DFT results

1. HfZr4C5 [I4/mmm]: DFT-r2SCAN maximum phonon energy 84 meV
2. barium strontium bismuth nitride (BaSr$_{2}$BiN) [No. 123]: r2SCAN+rVV10 density of states at the Fermi level 0.016 per eV per atom
3. intermetallic BaSrMgIn [No. 216]: PET-OMat-S (machine-learned potential) minimum optical phonon frequency ω$_{min}$ at the Γ point (imaginary modes negative) 66.05 cm^-1
4. yttrium aluminum silicide (Y$_{3}$Al$_{4}$Si$_{6}$) [No. 164]: DFT-r2SCAN plasma frequency 3.90 eV, √⟨v_F²⟩ 6.36 ×10⁵ m/s, resistivity–mean free path product (ρλ) 23.1 ×10⁻¹⁶ Ω m², lowest Drude plasma frequency 1.47 eV, maximum Drude plasma frequency 4.66 eV, product of bulk resistivity and mean free path (ρ$_{0λ}$) along the optimal axis 16.7 ×10⁻¹⁶ Ω m²
5. Ge1 Hf2 Si1 Ta2 [No. 99]: r2SCAN+SOC volume per atom 17.6 Å^3/atom
6. silver indium fluoride (AgInF$_{6}$) [No. 148]: DFT-r2SCAN shear modulus G 22.2 GPa, Young's modulus (Y) 54.0 GPa, negative ratio of transverse to axial strain 0.22, density 5.03 g/cm3, bulk modulus 28.4 GPa, universal anisotropy index (5G_V/G$_{R}$ + K$_{V}$/K$_{R}$ − 6) 3.8
7. pyrite-type osmium diselenide, geometry optimized with r2SCAN: RPA ΔE$_{f}$ -0.29 eV atom⁻¹; vs measured: formation enthalpy = -28.7 kcal/mol (298 K)
8. (001) cubic V$_{4}$GaSe$_{8}$ surface, 5.0 Å slab: DFT-r2SCAN D(E) averaged from about 0.2 eV below to about 0.2 eV above E$_{F}$ 0.488 states/eV per atom, spin polarization near the Fermi level 88.60 %
9. NpCl6 [R-3]: r2SCAN+rVV10 magnetic moment 0.00 Bohr magnetons per atom
10. intermetallic MnPdNi [No. 12], under 2.5 GPa: DFT-r2SCAN D(E) averaged from about 0.2 eV below to about 0.2 eV above E$_{F}$ 0.503 states/eV per atom, spin polarization near the Fermi level -43.83 %, largest single-site spin moment (m$_{max}$) 3.893 μ_B
11. magnesium plutonium zirconium nitride (Mg$_{3}$PuZr$_{2}$N$_{6}$) [No. 12]: DFT-r2SCAN E$_{hull}$ 29 meV/atom, cohesive energy 5.50 eV atom⁻¹, density 6.73 g/cm3, formation energy E$_{f}$ calculated with spin–orbit coupling (SOC) -1.475 eV atom⁻¹
12. CdAlAsSe [R3m]: r2SCAN+rVV10 electron effective mass in the ab plane 0.13 mₑ, electron effective mass along c 0.12 mₑ
13. Sc2MgPt4Al [P4/mmm]: DFT-r2SCAN hyperbolic spectral bandwidth Δ(ħω) 0.00 eV, interband ε$_{2}$ averaged over 800–2500 nm 34
14. high-pressure clinoenstatite (MgSiO3) [C2/c], Si on Mg's site, site 4e at 0 0.1 0.25, in the growth that favours it most: r2SCAN with HSE06 band edges (remark: further charges may be stable) charge-state +2 formation energy (E$_{F}$ at the VB maximum) -5.13 eV, charge-state 0 formation energy (E$_{F}$ at the VB maximum) 4.47 eV
15. Ca2FeAuN [P4/mmm]: DFT-r2SCAN D(E$_{F}$) with spin-orbit interaction 0.74 per eV per atom
16. zirconium iron carbide (ZrFeC) [No. 189]: DFT-r2SCAN maximum sphere-projected spin moment 1.71 μ_B